monoclinic C12H10O2PbS2 (space group P21/c), (001) face, H termination above H (out of HO), half a plane of H2C4, O (out of HO), C and C, from the bulk band edges | HSE06 | VBM depth below vacuum 5.10 eV
rhombohedral HfTiSnS6 (space group R3), sheet, number of layers: 1 | HSE06+D3(BJ) (remark: doubtful) | VBM depth below vacuum 7.17 eV
monoclinic CsYP2O7 (space group P21/c), (010) face, O termination above O, from the bulk band edges | r2SCAN | VBM depth below vacuum 6.01 eV
K2Y4Cu4Se9 (space group C2/m), (20-1) surface, ending in K over half a plane of Se, Se, Cu and YCu, from the bulk band edges | HSE06 | VBM depth below vacuum 3.63 eV